| Crystal | Space group | Theory | n-type PF_max (averaged over directions, model fitted to full electron-phonon matrix elements) [μW/(cm K²)] |
|---|---|---|---|
| InGeSe₃ | P3̄1m, #162 | a model fitted to full electron-phonon transport (PBEsol, on bands fitted to HSE06's) | 5.7 |